r²SCAN gives Nb2CAs MAX phase a superconducting gap Δ of 0.15 meV, a relative width of the superconducting gap distribution of 29 %, a London penetration depth λ_L of 46 nm, a ξ of 620 nm, a phonon-enhanced Sommerfeld coefficient of 4.5 mJ/(K² mol of formula units) and a DOS at E_F summed over both spin channels of 0.33 per eV per atom. Measurements on it find a Sommerfeld coefficient of 4.72 mJ/(mol K²) (MAX phase, low-temperature heat capacity).